Computed values

According to DFT-r2SCAN, Li6TeO6 (#148) has a formation energy of -1.96 eV/atom.

At the PET-OMat-S+D3(BJ) (machine-learned potential) level, RbVN2 (#227) shows a formation energy of -0.81 eV/atom.

According to DFT-PBEsol, V2Mo (#139) has a formation energy of -0.09 eV/atom.

According to DFT-PBEsol, NaBeP (P4/nmm) has a formation energy of -0.45 eV/atom.

According to DFT-r2SCAN, W2BeB (#38) has a formation energy of -0.38 eV/atom.

According to DFT-r2SCAN, AgHg2GaS4 (#86) has a formation energy of -0.37 eV/atom.

According to r²SCAN+rVV10, a random solid solution of B0.967V0.033N (#194) (remark: The cell didn't keep the structure that is given, since its atoms moved up to 1.1 Å from their sites, so its values are those of a distorted form) has a formation energy of -1.34 eV/atom.

At the HSEsol level, Ag8Mg16InAl7Te32 (#121) shows a formation energy of -0.73 eV/atom.